First-principles data

[r2SCAN meta-GGA] B2 rhodium aluminide (RhAl): S_vib(50 K) = 2.0 J/(mol K), S_vib(100 K) = 11.2 J/(mol K), S_vib(200 K) = 32.6 J/(mol K), S_vib(298 K) = 49.4 J/(mol K), S_vib(600 K) = 82.0 J/(mol K), S_vib(1000 K) = 107.0 J/(mol K)
[r2SCAN+U+rVV10] Co(O2)F2 in P2/c: S_vib(50 K) = 25.0 J/(mol K), S_vib(100 K) = 59.5 J/(mol K), S_vib(200 K) = 114.5 J/(mol K), S_vib(298 K) = 154.0 J/(mol K), S_vib(600 K) = 231.5 J/(mol K), S_vib(1000 K) = 292.0 J/(mol K)
[r2SCAN meta-GGA] CsRe(H3PO4)(HPO4)2 in P-1: S_vib(50 K) = 53 J/(mol K), S_vib(100 K) = 125 J/(mol K), S_vib(200 K) = 251 J/(mol K), S_vib(298 K) = 356 J/(mol K), S_vib(600 K) = 614 J/(mol K), S_vib(1000 K) = 845 J/(mol K)
[r2SCAN meta-GGA] KCaP3O9 in P-6c2: S_vib(50 K) = 31 J/(mol K), S_vib(100 K) = 85 J/(mol K), S_vib(200 K) = 185 J/(mol K), S_vib(298 K) = 267 J/(mol K), S_vib(600 K) = 454 J/(mol K), S_vib(1000 K) = 615 J/(mol K)
[r2SCAN meta-GGA] PtBe5 in F-43m: S_vib(50 K) = 3.6 J/(mol K), S_vib(100 K) = 15.6 J/(mol K), S_vib(200 K) = 48.6 J/(mol K), S_vib(298 K) = 82.8 J/(mol K), S_vib(600 K) = 166.2 J/(mol K), S_vib(1000 K) = 237.6 J/(mol K)
[r2SCAN meta-GGA] AlSnO3 in P-31m: S_vib(50 K) = 4.5 J/(mol K), S_vib(100 K) = 18.0 J/(mol K), S_vib(200 K) = 50.5 J/(mol K), S_vib(298 K) = 81.0 J/(mol K), S_vib(600 K) = 152.5 J/(mol K), S_vib(1000 K) = 212.5 J/(mol K)
[r2SCAN meta-GGA] LiPrSn in P63mc: S_vib(50 K) = 16.2 J/(mol K), S_vib(100 K) = 44.1 J/(mol K), S_vib(200 K) = 83.7 J/(mol K), S_vib(298 K) = 110.4 J/(mol K), S_vib(600 K) = 160.5 J/(mol K), S_vib(1000 K) = 198.3 J/(mol K)
[r2SCAN+U] SmTiO3 in Pnma: S_vib(50 K) = 6.5 J/(mol K), S_vib(100 K) = 24.0 J/(mol K), S_vib(200 K) = 65.0 J/(mol K), S_vib(298 K) = 101.0 J/(mol K), S_vib(600 K) = 178.0 J/(mol K), S_vib(1000 K) = 239.5 J/(mol K)
[r2SCAN+rVV10] Bi2GeSe4 in R-3m: S_vib(50 K) = 61.6 J/(mol K), S_vib(100 K) = 145.6 J/(mol K), S_vib(200 K) = 254.1 J/(mol K), S_vib(298 K) = 321.3 J/(mol K), S_vib(600 K) = 442.4 J/(mol K), S_vib(1000 K) = 531.3 J/(mol K)
[r2SCAN+rVV10] SrHfTe3 in C2/m: S_vib(50 K) = 43.0 J/(mol K), S_vib(100 K) = 102.5 J/(mol K), S_vib(200 K) = 180.5 J/(mol K), S_vib(298 K) = 228.5 J/(mol K), S_vib(600 K) = 314.5 J/(mol K), S_vib(1000 K) = 378.0 J/(mol K)
[r2SCAN+rVV10] Cu2BeGeTe4 in I-4: S_vib(50 K) = 43.2 J/(mol K), S_vib(100 K) = 113.6 J/(mol K), S_vib(200 K) = 220.0 J/(mol K), S_vib(298 K) = 291.2 J/(mol K), S_vib(600 K) = 425.6 J/(mol K), S_vib(1000 K) = 526.4 J/(mol K)
[r2SCAN meta-GGA] Hf2ZrC3 in P-3m1: S_vib(50 K) = 5.4 J/(mol K), S_vib(100 K) = 27.0 J/(mol K), S_vib(200 K) = 73.2 J/(mol K), S_vib(298 K) = 113.4 J/(mol K), S_vib(600 K) = 202.8 J/(mol K), S_vib(1000 K) = 275.4 J/(mol K)
[r2SCAN+U] Rb2Co(H2P2O7)2·2H2O in P-1: S_vib(50 K) = 65 J/(mol K), S_vib(100 K) = 170 J/(mol K), S_vib(200 K) = 353 J/(mol K), S_vib(298 K) = 505 J/(mol K), S_vib(600 K) = 862 J/(mol K), S_vib(1000 K) = 1184 J/(mol K)
[r2SCAN+rVV10] CH2HgN5 in P21/c: S_vib(50 K) = 25.2 J/(mol K), S_vib(100 K) = 56.7 J/(mol K), S_vib(200 K) = 106.2 J/(mol K), S_vib(298 K) = 144.0 J/(mol K), S_vib(600 K) = 237.6 J/(mol K), S_vib(1000 K) = 326.7 J/(mol K)
[r2SCAN meta-GGA] ScPtZn in Cmcm: S_vib(50 K) = 12.3 J/(mol K), S_vib(100 K) = 39.0 J/(mol K), S_vib(200 K) = 80.7 J/(mol K), S_vib(298 K) = 108.3 J/(mol K), S_vib(600 K) = 159.3 J/(mol K), S_vib(1000 K) = 197.4 J/(mol K)
[r2SCAN+rVV10] C6H6N4S2 in P21/c: S_vib(50 K) = 25 J/(mol K), S_vib(100 K) = 68 J/(mol K), S_vib(200 K) = 144 J/(mol K), S_vib(298 K) = 212 J/(mol K), S_vib(600 K) = 387 J/(mol K), S_vib(1000 K) = 558 J/(mol K)